Computed values

Formula & Space group & Method & Energy above hull [meV/atom] & Cohesive energy [eV/atom] & Density [g/cm³] \\
\hline
La6CrGe2S14 & P1, #1 & r2SCAN meta-GGA & 0.0 & 5.20 & 4.50 \\